DFT results

| formula | space group | theory | remark | result |
|---|---|---|---|---|
| Pb4Se5S3 | Cm, No. 8 | DFT-r2SCAN | - | mass per unit volume 6.404 g/cc; mean distance to the closest neighbouring atom 2.748 angstrom; a 13.58 angstrom; unit cell dimension b 7.748 angstrom; c-axis length 7.963 angstrom; interaxial angle β in the conventional cell 125.2 deg |
| a-(Al2O3)0.89(La2O3)0.11 | - | r2SCAN+rVV10 | a learned potential made the glass | dens. 3.68 g/cc |
| amorphous Si82B18 oxynitride with 31% N | - | r2SCAN+rVV10 | a learned potential made the glass | mass density ρ_m 2.416 g/cc; modulus of elasticity 104.895 GPa; average cation coordination number 3.806; mean bond distance 1.631 angstrom; formation energy per atom (E_form) -2.204 eV per atom |
| ScPt5Pb2 | I4/mmm, No. 139 | DFT-r2SCAN | - | mass per unit volume 14.38 g/cc; mean distance to the closest neighbouring atom 2.796 angstrom; a 3.939 angstrom; c-axis length 21.36 angstrom; average distance from the Pb site to its 12 nearest neighbors 3.522 angstrom |